First-principles data

DFT-r2SCAN gives Zr4Ru (I4/m) a phonon-limited resistivity at 300 K along the best direction of 40.11 μΩ cm.

DFT-r2SCAN predicts that MoSi2-type Ti2Zn has a phonon-limited resistivity at 300 K along the best direction of 41.38 μΩ cm.

DFT-r2SCAN gives orthorhombic TiCu4Si (Cmcm) (spin-orbit: if heavy) a phonon-limited resistivity at 300 K along the best direction of 9.32 μΩ cm, a ratio of the highest to the lowest resistivity by direction of 1.60, a phonon-limited resistivity at 77 K by Ziman's formula in r2SCAN, with any correction for spin-orbit coupling of 1.41 μΩ cm, a rise of the phonon-limited resistivity with temperature at 300 K in r2SCAN, with any correction for spin-orbit coupling of 0.381 % per K, a Drude lifetime of the electrons at 300 K in r2SCAN, with any correction for spin-orbit coupling of 19.9 fs and a plasma energy in r2SCAN, with any correction for spin-orbit coupling of 4.71 eV.

DFT-PBEsol gives tetragonal YCo2Si2 (I4/mmm) a phonon-limited resistivity at 300 K along the best direction of 9.67 μΩ cm, a ratio of the highest to the lowest resistivity by direction of 1.80, a phonon-limited resistivity at 77 K by Ziman's formula of 1.44 μΩ cm, a rise of the phonon-limited resistivity with temperature at 300 K of 0.399 % per K, a Drude lifetime of the electrons at 300 K of 22.5 fs and a plasma energy in PBEsol of 3.98 eV.